DFT results

- AcAgBr5Cs (C2/c, no. 15): r²SCAN+rVV10 5p orbital population per Cs atom (occupied states) 6.0, centre of gravity of the occupied Cs 5p states with respect to the top of the valence band -6.94 eV, 4d orbital population per Ag atom (occupied states) 9.9, centre of gravity of the occupied Ag 4d states with respect to the top of the valence band -1.72 eV, 6d orbital population per Ac atom (occupied states) 1.6, 5f orbital population per Ac atom (occupied states) 0.4
- AgPt2RhSc4 (R-3m, no. 166): r²SCAN 3d orbital population per Sc atom (occupied states) 1.8, occupied Sc 3d band centre relative to EF -2.67 eV, 4d orbital population per Rh atom (occupied states) 8.4, occupied Rh 4d band centre relative to EF -2.78 eV, 5d orbital population per Pt atom (occupied states) 9.0, occupied Pt 5d band centre relative to EF -3.91 eV
- CuGa2Al (P21/m): r²SCAN 3p orbital population per Al atom (occupied states) 1.9, occupied Al 3p band centre relative to EF -4.39 eV
- BaBiP2Pd4 (P4/mmm, no. 123): r²SCAN 5p orbital population per Ba atom (occupied states) 6.0, occupied Ba 5p band centre relative to EF -13.91 eV, 4d orbital population per Pd atom (occupied states) 9.3, occupied Pd 4d band centre relative to EF -3.45 eV, 6s orbital population per Bi atom (occupied states) 1.8, occupied Bi 6s band centre relative to EF -11.17 eV
- MgHfAuZn (F-43m): r²SCAN 5d orbital population per Hf atom (occupied states) 3.7, occupied Hf 5d band centre relative to EF -2.69 eV, 5d orbital population per Au atom (occupied states) 9.6, occupied Au 5d band centre relative to EF -5.71 eV, 3d orbital population per Zn atom (occupied states) 9.9, occupied Zn 3d band centre relative to EF -7.81 eV
- B2Ir2La3N3 (I4/mmm, no. 139): r²SCAN 2p orbital population per B atom (occupied states) 2.1, occupied B 2p band centre relative to EF -4.87 eV, 2p orbital population per N atom (occupied states) 4.0, occupied N 2p band centre relative to EF -3.06 eV
- PtAlSn (F-43m): r²SCAN 5d orbital population per Pt atom (occupied states) 9.0, occupied Pt 5d band centre relative to EF -4.24 eV, 3p orbital population per Al atom (occupied states) 2.0, occupied Al 3p band centre relative to EF -4.14 eV, 5s orbital population per Sn atom (occupied states) 1.3, occupied Sn 5s band centre relative to EF -8.11 eV
- Na3Mg2TcO6 (C2/m): r²SCAN 4d orbital population per Tc atom (occupied states) 4.6, centre of gravity of the occupied Tc 4d states with respect to the top of the valence band -4.35 eV, 2p orbital population per O atom (occupied states) 5.2, centre of gravity of the occupied O 2p states with respect to the top of the valence band -3.37 eV
- B2C3Tb2 (Cmmm, no. 65): r²SCAN 5d orbital population per Tb atom (occupied states) 2.0, occupied Tb 5d band centre relative to EF -3.05 eV, 2p orbital population per B atom (occupied states) 2.3, occupied B 2p band centre relative to EF -4.78 eV, 2p orbital population per C atom (occupied states) 3.2, occupied C 2p band centre relative to EF -6.18 eV
- MnSe4SnZn (Imma, no. 74): r²SCAN 3d orbital population per Zn atom (occupied states) 10, occupied Zn 3d band centre relative to EF -7.43 eV, 3d orbital population per Mn atom (occupied states) 5.3, occupied Mn 3d band centre relative to EF -3.29 eV, 5s orbital population per Sn atom (occupied states) 1.3, occupied Sn 5s band centre relative to EF -8.27 eV
- half-Heusler NiSnZr (F-43m, no. 216): r²SCAN 4d orbital population per Zr atom (occupied states) 3.1, centre of gravity of the occupied Zr 4d states with respect to the top of the valence band -1.87 eV, 3d orbital population per Ni atom (occupied states) 8.8, centre of gravity of the occupied Ni 3d states with respect to the top of the valence band -1.92 eV, 5s orbital population per Sn atom (occupied states) 1.4, centre of gravity of the occupied Sn 5s states with respect to the top of the valence band -7.61 eV
- IrNbRh2 (P4/mmm, no. 123): r²SCAN 4d orbital population per Nb atom (occupied states) 4.0, occupied Nb 4d band centre relative to EF -3.46 eV, 4d orbital population per Rh atom (occupied states) 8.2, occupied Rh 4d band centre relative to EF -3.17 eV, 5d orbital population per Ir atom (occupied states) 7.9, occupied Ir 5d band centre relative to EF -3.39 eV
- AgAuBaSb2 (P4/nmm, no. 129): r²SCAN+rVV10 5p orbital population per Ba atom (occupied states) 6.0, occupied Ba 5p band centre relative to EF -13.85 eV, 4d orbital population per Ag atom (occupied states) 9.9, occupied Ag 4d band centre relative to EF -4.84 eV, 5d orbital population per Au atom (occupied states) 9.7, occupied Au 5d band centre relative to EF -5.05 eV
- Ca2HfO4 (Pbca, no. 61): r²SCAN 5d orbital population per Hf atom (occupied states) 1.8, centre of gravity of the occupied Hf 5d states with respect to the top of the valence band -2.56 eV, 2p orbital population per O atom (occupied states) 5.2, centre of gravity of the occupied O 2p states with respect to the top of the valence band -1.40 eV
- ZnC2O4N4H6 (Pc, no. 7): r²SCAN+rVV10 3d orbital population per Zn atom (occupied states) 10, centre of gravity of the occupied Zn 3d states with respect to the top of the valence band -4.37 eV, 2p orbital population per C atom (occupied states) 1.5, centre of gravity of the occupied C 2p states with respect to the top of the valence band -6.08 eV, 2p orbital population per O atom (occupied states) 4.8, centre of gravity of the occupied O 2p states with respect to the top of the valence band -3.26 eV
- Cl2ErO3RbSe (P2_1/c, no. 14): r²SCAN 4p orbital population per Rb atom (occupied states) 6.0, centre of gravity of the occupied Rb 4p states with respect to the top of the valence band -8.37 eV, 5d orbital population per Er atom (occupied states) 1.2, centre of gravity of the occupied Er 5d states with respect to the top of the valence band -2.36 eV, 4p orbital population per Se atom (occupied states) 2.1, centre of gravity of the occupied Se 4p states with respect to the top of the valence band -4.58 eV